Task: estimate the rVV10 result for Ge2Se3 (R-3m).
Answer: density of states N(E) averaged over approximately EF ± 0.2 eV 0.533 states/eV per atom

Q: What does r2SCAN+rVV10 give for hexagonal caesium sulfide (Cs2S) (P63/mmc)?
A: The average Bader volume per Cs atom is 35.0 Å^3 and the average Bader volume per S atom is 40.7 Å^3.

Q: What does GGA-PBEsol give for monoclinic TiSnSe2Te2 (C2/m) (at the lattice parameters of HfSnSe2Te2)?
A: The mean nearest-neighbour distance is 2.693 angstrom and the average distance from the Ti site to its 6 nearest neighbors is 2.654 angstrom.

Task: estimate the r²SCAN result for the (102) surface of Y6Te2S (P21/c).
Answer: workfunction 3.32 eV

Task: estimate the r²SCAN result for Fe–Sc–B glass (59 at.% Fe, 12 at.% Sc and 29 at.% B) (remark: a learned potential made the glass).
Answer: density 6.205 g/cc and per-atom formation energy -0.082 eV atom⁻¹

Q: What does r2SCAN+rVV10 give for the zabuyelite-type Li2CO3 (001)/Pt3Sn (111) interface (remark: this method failed a lab check: a work of adhesion's change between two substrates)?
A: The reversible work per unit area to separate the interface into two free surfaces is 0.50 J m⁻², the work of adhesion (capped at twice the metal surface energy) is 0.50 J m⁻² and the equilibrium wetting angle θeq is 135 deg.

Task: estimate the r2SCAN+rVV10 with HSE06 band edges result for InGaO3 (0001) grown on CuBS2 (101).
Answer: VBO (InGaO3 relative to CuBS2) -2.58 eV and CBO (InGaO3 relative to CuBS2) -2.02 eV

Task: estimate the r2SCAN+U result for trigonal KTlUBr6 (P-31c).
Answer: volume 40.6 Å³/atom

Q: What does r²SCAN give for AuF3 (R-3c)?
A: The specific heat capacity at constant volume cV (T = 298 K) is 0.352 J g⁻¹ K⁻¹.

Task: estimate the r²SCAN result for cubic Sc4CuAl12 (Im-3m).
Answer: wavelength of the reflectance dip 440 nm and reflectivity at the dip 56 %

Q: What does HSE give for a random alloy of SrSc0.5Tb1.5S4 (Pnma) (remark: 4f levels left out)?
A: The theoretical bandgap is 2.58 eV.

Task: estimate the HSE result for hexagonal LuZn3As3 (P63/mmc).
Answer: theoretical bandgap 0.77 eV